DFT results

compound & symmetry & case & functional & remark & result \\
\hline
GdGaO$_{3}$ (gadolinium gallium oxide) & R-3c & - & r2SCAN meta-GGA & - & gadolinium electric field gradient (V$_{zz}$) 21.1 ×10²¹ V/m²; (V$_{xx}$ − V$_{yy}$)/V$_{zz}$ at the Gd site 0.00; magnitude of the Gd quadrupole coupling constant 647 MHz; max. NQR freq. (Gd) 323 MHz; gallium electric field gradient (V$_{zz}$) 1.35 ×10²¹ V/m²; (V$_{xx}$ − V$_{yy}$)/V$_{zz}$ at the Ga site 0.00 \\
Y$_{5}$SiTe$_{4}$ & I4/m & - & r2SCAN+rVV10 & - & silicon electric field gradient (V$_{zz}$) 2.35 ×10²¹ V/m²; (V$_{xx}$ − V$_{yy}$)/V$_{zz}$ at the Si site 0.00; tellurium electric field gradient (V$_{zz}$) 3.83 ×10²¹ V/m²; (V$_{xx}$ − V$_{yy}$)/V$_{zz}$ at the Te site 0.07 \\
VCrIr$_{3}$Fe$_{3}$ intermetallic & P-6m2 & - & DFT (PBEsol) & doubtful: two programs disagree under PBEsol & near-E$_{F}$ spin polarization -28.38 %; max. atomic spin moment m$_{s}$ 1.019 μB \\
Hf2Pd2Cu2InAl & P-4m2 & - & r2SCAN meta-GGA & - & CIELAB lightness L* 72; CIELAB a* 7; CIELAB b* 11; C*$_{ab}$ 13 \\
Ni(VO)2(PO4)2·4H2O & I4/m & - & r2SCAN+U & - & mean Bader basin volume V$_{Bader}$ of Ni 8.8 Å³; mean Bader basin volume V$_{Bader}$ of V 8.0 Å³; mean Bader basin volume V$_{Bader}$ of H 1.8 Å³; mean Bader basin volume V$_{Bader}$ of P 2.7 Å³; mean Bader basin volume V$_{Bader}$ of O 15.2 Å³ \\
P63/mmc La(0001) on P-3m1 Hf2N2S(0001), fit 2 & - & - & r2SCAN+rVV10 & - & smallest cross-interface atomic separation 2.69 Å; interface dipole -0.712 eV \\
TiTa$_{3}$Mo$_{2}$ intermetallic & P4/mmm & - & r2SCAN meta-GGA & - & Ti 3d contribution to N(E$_{F}$) in states per eV per Ti atom 1.53; Ta 5d contribution to N(E$_{F}$) in states per eV per Ta atom 0.74; Mo 4d contribution to N(E$_{F}$) in states per eV per Mo atom 0.73 \\
MgY2SiO6 & R-3 & - & MACE-MPA-0 (machine-learned potential) & - & G$_{VRH}$ 75.44 GPa; E$_{VRH}$ 193.9 GPa; C$_{11}$ 287.8 GPa; C$_{12}$ 105.6 GPa; C$_{13}$ 61.23 GPa; C$_{33}$ 320.4 GPa \\
NaTl$_{2}$MnCl$_{6}$ (sodium thallium manganese chloride) & I4/m & Cd$_\text{Na}$ center, 1/5 substitution & GAM & - & total spin magnetic moment of the cell 21 μB; max. atomic spin moment m$_{s}$ 4.088 μB \\
BaSbO(BO$_{3}$) & Pnma & Te$_\text{Sb}$ center, optimal growth conditions for forming the defect & r2SCAN with HSE06 band edges & - & defect formation energy of the +1 charge state for E$_{F}$ at the valence band edge -1.11 eV; defect formation energy of the 0 charge state for E$_{F}$ at the valence band edge 2.05 eV; defect formation energy of the -1 charge state for E$_{F}$ at the valence band edge 4.41 eV; defect formation energy of the -2 charge state for E$_{F}$ at the valence band edge 7.56 eV; defect formation energy of the -3 charge state for E$_{F}$ at the valence band edge 10.29 eV \\
LiMgPtBi & F-43m & - & DFT (PBEsol) & - & C$_{44}$ 38.57 GPa; Poisson's ratio ν$_{H}$ in the Hill approximation 0.370; longitudinal sound velocity v$_{l}$ (polycrystalline) 3.379 km/s; speed of sound (shear waves, polycrystal) 1.535 km/s; Debye temperature from elastic constants 196.0 K \\
PtPd3 & P-6m2 & - & HSE06 hybrid DFT & - & calculated E$_{gap}$ 0.00 eV \\